First-principles data

With Stillinger-Weber (force field), we obtain for Cd2 Hg1 S2 Te1 [No. 8] a shear modulus (VRH average) of 26.87 GPa, a Young's modulus (Voigt–Reuss–Hill average) of 69.33 GPa, a Hill-averaged Poisson ratio of 0.290, a v_L (polycrystal) of 3.835 km/s, a transverse acoustic velocity v_T in polycrystalline form of 2.084 km/s and an elastic-constant Debye temperature T_D of 229.0 K.

With DFT-r2SCAN, we obtain for Rb4U3O8(AsO4)2 [P21/m] a B_0 of 42 GPa.

Calculations on Mg1 Rh4 Sc5 [No. 123] with DFT-r2SCAN yield an optical dielectric constant (real part, 633 nm) of -4.6 and an imaginary part of the relative permittivity at 633 nm of 12.

With r²SCAN+rVV10, we obtain for P63/mmc Ta2GaC(0001) on top of Cmc21 Bi2SiO5(110) (remark: this method failed a lab check: work of separation) a work of separation of 3.32 J/m^2.